compound  space group  theory  remark  result
AlBP2  Amm2  LDA  -  unit cell volume (Z = 6) 443.3 Å³
Y6PdAg5  Cmmm  r²SCAN  -  unit cell volume (24 atoms) 561.4 Å³
GdNbSiN4  Ama2  r²SCAN+rVV10  -  unit cell volume 357.3 Å³; number of atoms in the cell 28; volume per atom 12.76 Å³
AgAuF8  P-1  PBE  -  unit cell volume 161.4 Å³; number of formula units Z 1; volume per atom 16.14 Å³
CdSO4  Cmcm  HSE06  -  unit cell volume (24 atoms) 322.8 Å³
V2Sn3S7Se3  P3m1  rVV10  -  unit cell volume (15 atoms) 337.7 Å³; volume per atom 22.51 Å³
CrCdGaF6  P312  HSE06  -  unit cell volume 149.4 Å³; number of formula units Z 1
SrMnAs  P4/nmm  BEEF-vdW  not the ground state  unit cell volume (6 atoms) 146.0 Å³; volume per atom 24.33 Å³
Ta3Pt5  Cmmm  r²SCAN  -  unit cell volume (16 atoms) 255.1 Å³
Cs2BaCdAs2  C2  HSE06  -  unit cell volume (Z = 8) 1907 Å³
Fe3Co2  Fmmm  PET-OMat-S (machine-learned potential)  -  unit cell volume (Z = 4) 227.7 Å³
Y4AuZn2Al  R-3m  PBEsol  -  unit cell volume (hexagonal axes, Z = 3) 533.6 Å³; volume per atom 22.24 Å³
LaRh2  P63/mmc  r²SCAN  -  unit cell volume 225.2 Å³; number of atoms in the cell 12; volume per atom 18.77 Å³
Cr2AlC MAX phase  P63/mmc  optB88-vdW  -  unit cell volume (Z = 2) 89.12 Å³; volume per atom 11.14 Å³
beta-Cu2P2O7  -  PBE  doubtful  unit cell volume 253.3 Å³; number of atoms in the cell 22
Au2InGaTe4  I-42m  PBEsol  -  unit cell volume (16 atoms) 496.6 Å³
L12 TaIr3  Pm-3m  PET-MAD-S 1.6 (machine-learned potential)  -  unit cell volume 59.47 Å³; number of formula units Z 1; volume per atom 14.87 Å³
SiAl2  P-3m1  PBEsol  -  unit cell volume 93.09 Å³; number of atoms in the cell 6; volume per atom 15.52 Å³
MgSc2Se4 spinel  -  r²SCAN  -  unit cell volume (56 atoms) 1395 Å³
Mg2Sc2Pd  I4/mmm  HSE06  -  unit cell volume 213.3 Å³; number of atoms in the cell 10
Ba2Pd4GaSn  P-3m1  r²SCAN  -  unit cell volume 199.7 Å³; number of atoms in the cell 8; volume per atom 24.96 Å³
Y5TaN6  C2/c  r²SCAN  -  unit cell volume 654.7 Å³; number of atoms in the cell 48
Sr2SiO4  Fddd  r²SCAN+D3(BJ)-ATM  -  unit cell volume 838.1 Å³; number of formula units Z 8
YPdZn  Pnma  r²SCAN  -  unit cell volume 232.8 Å³; number of atoms in the cell 12; volume per atom 19.40 Å³
CrNb4S4  I4/m  r²SCAN  -  unit cell volume 298.6 Å³; number of atoms in the cell 18
Cs2Ag2HfSe4  C222  PBEsol  -  unit cell volume (18 atoms) 548.0 Å³; volume per atom 30.45 Å³
Li3CuWO5  P-1  r²SCAN  -  unit cell volume (20 atoms) 188.4 Å³; volume per atom 9.420 Å³
MgSiB4  P6/mmm  PBEsol  -  unit cell volume (6 atoms) 53.40 Å³; volume per atom 8.900 Å³
Tl4PbTe3  I4/mcm  r²SCAN0  -  unit cell volume (32 atoms) 1065 Å³; volume per atom 33.29 Å³
InAlBN3  Cm  PBEsol  -  unit cell volume 120.8 Å³; number of atoms in the cell 12; volume per atom 10.07 Å³
half-Heusler ZrPdSn  -  r²SCAN+rVV10  -  unit cell volume 254.4 Å³; number of formula units Z 4
Fe6Ga2B  P-62m  HSE06  doubtful  unit cell volume (9 atoms) 108.1 Å³